DFT results

formula & space group & case & method & remark & result \\
\hline
AuNb$_2$Te$_4$ & P3m1 & - & r2SCAN+rVV10 & - & incompressibility 48 GPa \\
RbCsTl$_2$BrCl$_3$ & Pm & - & DFT-r2SCAN & doubtful & hole effective mass (harmonic mean over directions) 1.356 m_0 \\
W$_2$SeTe$_3$ & - & nanosheet & DFT-PBEsol & doubtful & vacuum work function 4.29 eV \\
Y4SbTeSe2 & P2/m & - & r2SCAN+rVV10 & - & EFG V$_{zz}$ (Sb) -1.22 ×10²¹ V/m²; EFG asymmetry parameter η at the Sb site 0.61; size of the Sb NMR quadrupolar coupling C$_Q$ 16.0 MHz; highest NQR transition frequency for Sb 4.53 MHz; EFG V$_{zz}$ (Te) 4.51 ×10²¹ V/m²; EFG asymmetry parameter η at the Te site 0.33 \\
hexagonal La$_2$Co$_7$ & - & - & DFT-r2SCAN & - & Bader volume averaged over La sites 19.8 Å^3; Bader volume averaged over Co sites 14.1 Å^3 \\
gadolinium iodate & P2$_1$/c & - & r2SCAN and HSE06 & - & static dielectric constant κ 9.0 \\
Ta$_3$Ru$_5$B$_2$ & P4/mbm & - & r2SCAN + SOC & The undoped crystal's own electrons and holes change the coefficient by 10 μV/K or more up to 10²¹ per cm³ at 300 K, up to 10²¹ at 600 K and up to 10²¹ at 900 K, and the second set's often at heavier doping and lower temperature too. Those values, of which some even have their sign reversed, hang on the overlap, and on giving electrons and holes the same relaxation time. r2SCAN can close a real gap. HSE06 gives these bands no gap & a-axis electrical conductivity per relaxation time σ/τ of the undoped material at 300 K 14 ×10¹⁸ per Ω m s; a-axis electrical conductivity per relaxation time σ/τ of the undoped material at 600 K 15 ×10¹⁸ per Ω m s; a-axis electrical conductivity per relaxation time σ/τ of the undoped material at 900 K 16 ×10¹⁸ per Ω m s; undoped conductivity σ along lattice vector c divided by scattering time τ at 300 K 390 ×10¹⁸ per Ω m s; undoped conductivity σ along lattice vector c divided by scattering time τ at 600 K 390 ×10¹⁸ per Ω m s; undoped conductivity σ along lattice vector c divided by scattering time τ at 900 K 390 ×10¹⁸ per Ω m s \\
Al$_8$P$_2$As$_4$BiSb & I$\bar{4}$2m & - & DFT-r2SCAN & - & electron effective mass m* 0.32 m_0 \\
Cu$_5$Au$_4$Ga & P$\bar{1}$ & - & DFT-r2SCAN & - & avg. Bader charge (Cu) 0.26 e; avg. Bader charge (Au) -0.48 e; avg. Bader charge (Ga) 0.63 e \\
BaLaAlTiO$_6$ & F$\bar{4}$3m & - & DFT-r2SCAN & - & D$_{calc}$ 6.28 g/cm³; signed distance to the hull of all other phases (positive above) 54 meV/atom; cohesive energy 6.59 eV per atom \\
SrCu$_2$GeS$_4$ & P3$_2$21 & - & DFT-r2SCAN & - & distance between the nearest germanium and sulfur atoms 2.23 Å; distance between the nearest copper and sulfur atoms 2.29 Å; distance between the nearest strontium and sulfur atoms 3.11 Å \\
Cm$_2$OS$_2$ & P2$_1$/c & - & DFT-r2SCAN & - & energy above the ground-state hull 7 meV/atom; cohesive energy 6.02 eV per atom; D$_{calc}$ 9.18 g/cm³; M$_{tot}$ 0.00 μB per formula unit; formation energy with SOC -2.734 eV per atom \\
silver tetraiodomercurate & P$\bar{4}$2m & Hg self-interstitial, chemical potentials set by the host's decomposition products & r2SCAN+rVV10 with HSE06 band edges & further charges may be stable & defect formation energy at mid-gap 1.06 eV \\
BaMgPdAu & R3m & - & DFT-r2SCAN & - & mean atomic volume 26.1 Å³/atom \\
barium metatantalate & Pbam & ion: O, by: vacancy, directions: 1 & a search for hops corrected in HSE06 (with a learned potential, which alone relaxed some or all structures) & here with no correction for the supercell's size & O vacancy migration barrier along the lowest-energy path (HSE06) 0.79 eV \\
Cu2GeS2Te & Imm2 & +2% uniaxial strain along [010], other dimensions held & DFT-r2SCAN & - & energy difference ΔE with respect to the unstrained lattice 3.299 meV/atom; uniaxial normal stress (compression negative) 2.492 GPa \\
Ca$_2$AgTaO$_6$ & P2$_1$/m & - & r2SCAN + SOC & The undoped crystal's own electrons and holes change the coefficient by 10 μV/K or more up to 10¹⁸ per cm³ at 600 K and up to 10¹⁹ at 900 K, and the second set's often at heavier doping and lower temperature too. Those values, of which some even have their sign reversed, hang on the gap, and on giving electrons and holes the same relaxation time. r2SCAN usually makes a gap too narrow. HSE06 gives these bands a gap of 1.67 eV & intrinsic conductivity normalised by the scattering time τ along the axis of highest σ at 600 K 0.0052 ×10¹⁸ per Ω m s; intrinsic conductivity normalised by the scattering time τ along the axis of highest σ at 900 K 0.13 ×10¹⁸ per Ω m s; second-largest eigenvalue of the σ/τ tensor at zero doping and 600 K 0.0043 ×10¹⁸ per Ω m s; second-largest eigenvalue of the σ/τ tensor at zero doping and 900 K 0.11 ×10¹⁸ per Ω m s; relaxation-time-normalized conductivity at 600 K (undoped, third-highest principal value) 0.0028 ×10¹⁸ per Ω m s; relaxation-time-normalized conductivity at 900 K (undoped, third-highest principal value) 0.064 ×10¹⁸ per Ω m s \\
cubic GaN(100)/orthorhombic Ba$_2$PdF$_6$(100) heterojunction & - & - & r2SCAN+rVV10 with HSE06 band edges & - & VBM of GaN relative to Ba$_2$PdF$_6$ 1.27 eV; CBM of GaN relative to Ba$_2$PdF$_6$ 0.25 eV \\
W2FePt & I4/mmm & - & DFT-r2SCAN & - & interband ε$_2$ at 0.5 eV 91; interband ε$_2$ at 0.75 eV 53; interband ε$_2$ at 1 eV 58; interband ε$_2$ at 1.25 eV 52; interband ε$_2$ at 1.5 eV 43; interband ε$_2$ at 2 eV 28 \\
SrGeOS & Pbcm & - & DFT-r2SCAN & - & EFG V$_{zz}$ (Sr) 5.67 ×10²¹ V/m²; EFG asymmetry parameter η at the Sr site 0.65; size of the Sr NMR quadrupolar coupling C$_Q$ 41.8 MHz; highest NQR transition frequency for Sr 6.72 MHz; EFG V$_{zz}$ (Ge) -15.7 ×10²¹ V/m²; EFG asymmetry parameter η at the Ge site 0.10 \\
CeNiRu$_2$B$_2$ & Cmmm & - & DFT-r2SCAN & - & spectral reflectance R(λ) at 450 nm 55 %; spectral reflectance R(λ) at 550 nm 54 %; spectral reflectance R(λ) at 633 nm 56 %; spectral reflectance R(λ) at 650 nm 57 % \\
I4/mmm WSi2(001) on R3m GeTe(11-20) & - & - & r2SCAN+rVV10 & - & minimum distance across the interface d$_{min}$ 2.37 Å; interface dipole (ID) 0.05 eV \\
HgRh2Se4 & Fd-3m & Rh on Hg's site & r2SCAN with HSE06 band edges & - & transition level ε(+2/+1) measured from the VBM 0.20 eV; transition level ε(+2/+1) measured down from the CBM 0.75 eV; transition level ε(+1/0) measured from the VBM 0.47 eV; transition level ε(+1/0) measured down from the CBM 0.48 eV; transition level ε(0/-1) measured from the VBM 0.75 eV; transition level ε(0/-1) measured down from the CBM 0.20 eV \\
Cd$_3$BeTe$_4$ & P$\bar{4}$3m & electrons in the conduction band & HSE06 + SOC & - & thermopower S with 1e+18 carriers/cm³ at 600 K -327 μV K⁻¹; thermopower S with 1e+19 carriers/cm³ at 600 K -148 μV K⁻¹; thermopower S with 1e+20 carriers/cm³ at 600 K -53 μV K⁻¹ \\